Computed values

Cl1 Cu2 I1 (P3m1, no. 156) by PBEsol → cell volume 89.95 Å³, number of formula units Z 1
tephroite (Mn2SiO4) by r2SCAN → conventional cell volume 322.0 Å³, number of atoms in the cell 28, volume per atom 11.50 Å³